| Formula | Symmetry | System | Method | Remark | Electronic heat capacity coefficient γ [mJ/(mol K²)] |
|---|---|---|---|---|---|
| orthorhombic intermetallic Sc₆IrCo₅ | Cmmm, no. 65 | uniaxial strain ε = +3% along [001] | PBEsol+DMFT | - | 19.81 |
| tetragonal intermetallic Co₄CuAl₅ | P4/mmm, no. 123 | - | PBEsol+DMFT | - | 11.91 |
| monoclinic intermetallic Ni₄Au₂CuAg₂ | C2/m, no. 12 | - | PBEsol+DMFT | - | 55.206 |
| RuZn6 | Fm-3m | - | PBEsol+DMFT | - | 6.867 |
| NiAgIr6 | P4/mmm | on the lattice of PtAgIr6 | PBEsol+DMFT | - | 42.584 |
| monoclinic Ni₂PtB₃ (nickel platinum boride) | C2/m, no. 12 | - | PBEsol+DMFT | - | 2.232 |
| tetragonal intermetallic RuPt | P4/mmm, no. 123 | shear strain of +3.38% between the [001] and [100] directions | PBEsol+DMFT | - | 7.726 |
| Hf2CuCo3 | P63/mmc | - | PBEsol+DMFT | - | 36.042 |
| L21 TiFe₂Ga | - | biaxially strained by -1.5% in the (001) plane | PBEsol+DMFT | - | 19.992 |
| cubic Mo₂ZnO₄ (molybdenum zinc oxide) | Fd3̄m, no. 227 | uniaxial strain ε = +1.5% along [110] | PBEsol+DMFT | doubtful: the k-mesh, or the interpolation on it, may be too coarse | 6.678 |
| tetragonal intermetallic CoCu₈ (001) | I4/mmm, no. 139 | film thickness 3.6 Å | PBEsol+DMFT | - | 14.715 |
| orthorhombic Y₂Co₈SiGe | Immm, no. 71 | - | PBEsol+DMFT | - | 164.3 |
| tetragonal intermetallic Ba₂Sr₂RhAu | P4̄m2, no. 115 | - | PBEsol+DMFT | - | 1.422 |
| cubic GaFe₃N₄ (gallium iron nitride) | P4̄3m, no. 215 | - | PBEsol+DMFT | - | 20.248 |
| trigonal Ti₂SSe₂Te | P3m1, no. 156 | - | PBEsol+DMFT | - | 4.902 |
| orthorhombic Cu₃SF₈ | C222, no. 21 | - | PBEsol+DMFT | - | 46.55 |